According to DFT (r2SCAN), Ag3 Pd2 [P4/mmm] has a real relative permittivity (n² − k²) at 633 nm of -8.5 and an imaginary part of the dielectric function at 633 nm of 16.
According to r²SCAN+rVV10, Ag1 C5 Cs2 N5 S5 Zn1 [Pmn2_1] has a calculated E_gap of 3.18 eV.
At the r²SCAN+rVV10 level, Ba1 Bi1 F1 Mn1 [P4/nmm] shows a slope of E_g versus pressure of -9.1 meV/GPa, a calculated dE_g/d ln V of 0.40 eV, a calculated dE_g^dir/d ln V of 0.50 eV, a fractional change in magnetic moment per fractional change in volume of 0.18 and a bulk modulus of 44.2 GPa.
According to DFT (r2SCAN), Am1 Ba2 K3 O6 [C2/m] has a magnetization of 0.20 T.